First-principles data

1. In2Ba2Sb2P [P-1]: r2SCAN+rVV10 minimum In–P interatomic distance 2.58 Å, minimum In–Sb interatomic distance 2.98 Å, minimum Ba–P interatomic distance 3.13 Å
2. ReK2I2Cl4 [I4/mmm]: r2SCAN+rVV10 minimum Re–Cl interatomic distance 2.36 Å, minimum Re–I interatomic distance 2.73 Å, minimum K–I interatomic distance 3.61 Å
3. In2IrLi [Fm-3m]: r²SCAN minimum Ir–In interatomic distance 2.81 Å, minimum Li–In interatomic distance 2.81 Å
4. Cs2AsOF5 [I4mm]: r²SCAN minimum As–O interatomic distance 1.66 Å, minimum As–F interatomic distance 1.81 Å, minimum Cs–O interatomic distance 3.17 Å
5. PtNi3Ce2Si4 [P-4m2]: r²SCAN minimum Ni–Si interatomic distance 2.33 Å, minimum Pt–Si interatomic distance 2.42 Å, minimum Ce–Si interatomic distance 3.08 Å
6. GaPt4Ni [Cmmm]: r²SCAN minimum Ni–Pt interatomic distance 2.62 Å, minimum Pt–Ga interatomic distance 2.62 Å
7. In5Zn3 [Cmmm]: r²SCAN minimum Zn–In interatomic distance 2.92 Å, In–In nearest-neighbor distance 3.06 Å
8. Cu3ReBr2F6 [C2/m]: r²SCAN minimum Re–F interatomic distance 1.92 Å, minimum Cu–F interatomic distance 2.00 Å, minimum Cu–Br interatomic distance 2.28 Å